DFT results

According to r2SCAN, barium lithium orthosilicate (P6_3cm) has a cell volume of 601.4 Å³ and a number of atoms in the cell of 48. According to PBE, RuNi2 (Fm-3m) has a cell volume of 178.1 Å³ and a number of atoms in the cell of 12. At the PBEsol level, B20 manganese silicide shows a cell volume of 89.36 Å³, a number of atoms in the cell of 8 and a volume per atom of 11.17 Å³. According to PET-MAD-S 1.6 (machine-learned potential), WAu4 (I4/m) has a cell volume of 171.1 Å³ and a number of formula units Z of 2. According to PBEsol, Sr2HfTiSe6 (P4mm) has a cell volume (10 atoms) of 261.9 Å³ and a volume per atom of 26.19 Å³. At the r2SCAN+rVV10 level, Cr2Ge3O12 (I-4) shows a cell volume of 531.8 Å³ and a number of formula units Z of 2. At the r2SCAN level, silicon dioxide (P6_322) shows a cell volume of 189.2 Å³ and a number of atoms in the cell of 12. According to r2SCAN, Ba2YInO3 (P4/nmm) has a cell volume (Z = 2) of 322.0 Å³.